{"formula": "MgCu2O4", "sg": "R3m, rhombohedral", "xc": "r²SCAN", "fractional change in magnetic moment per fractional change in volume": 0.31, "bulk modulus [GPa]": 170}
{"formula": "crednerite (MnCuO2)", "xc": "r2SCAN+U", "shear modulus μ [GPa]": 44, "Young's modulus of elasticity [GPa]": 117}
{"formula": "GaCl4", "sg": "C2/m, monoclinic", "xc": "r2SCAN+rVV10", "average Bader volume of Ga [Å3]": 10.9, "average Bader volume of Cl [Å3]": 31.5}
{"formula": "NH4PO3", "sg": "P212121", "xc": "r2SCAN+rVV10", "electron band mass [m₀]": 0.51}
{"formula": "RhRuBaP2", "sg": "I-4m2, tetragonal", "xc": "HSE", "remark": "without LO-TO splitting", "highest-frequency Γ mode without LO–TO splitting [cm-1]": 414}
{"formula": "Mg3K2H8", "sg": "C2/m, monoclinic", "xc": "r²SCAN", "electric field gradient Vzz at K [×10²¹ V/m²]": -2.05, "quadrupole asymmetry parameter for potassium": 0.51, "magnitude of the K quadrupole coupling constant [MHz]": 2.99, "highest nuclear quadrupole resonance frequency of potassium [MHz]": 1.56}
{"formula": "VMo", "sg": "Cmmm", "xc": "GGA-PBEsol", "electrical resistivity at 300 K [uOhm cm]": 6}
{"formula": "SnCa5Se6", "sg": "C2/m, monoclinic", "xc": "r2SCAN+rVV10", "hole effective mass along a direction 6° from [101] [m₀]": 1.1, "mh* along b [m₀]": 2.7, "hole effective mass along a direction 7° from [10−1] [m₀]": 6.6}
{"formula": "La2SrC6", "sg": "P2_1, monoclinic", "xc": "AMSET without the carriers' screening of phonons (r2SCAN's bands fitted to HSE06's, with spin-orbit coupling)", "electron mobility at 900 K (AMSET) [cm²/(V s)]": 6, "AMSET power factor at 900 K and optimal electron doping [μW/(cm K²)]": 8.8, "AMSET-predicted Seebeck coefficient α at 900 K for 10¹⁹ cm⁻³ electron doping [μV/K]": -464, "peak n-type ZT at 900 K with an assumed lattice thermal conductivity": 0.57, "AMSET electron mobility along the second-best axis at 900 K [cm²/(V s)]": 6, "inverse electron lifetime due to polar phonons in the impurity-free crystal at 900 K [per ps]": 362.1}
{"formula": "V6GeP", "sg": "Pm-3, cubic", "xc": "r²SCAN", "mean atomic volume [Å³ per atom]": 13}
{"formula": "ScBiSe3", "sg": "P2_1/m, monoclinic", "xc": "HSE", "computed bandgap energy [eV]": 1.6}
{"formula": "NpZnRbS3", "sg": "Cmcm, orthorhombic", "xc": "r2SCAN+rVV10", "electron band mass [m₀]": 0.89}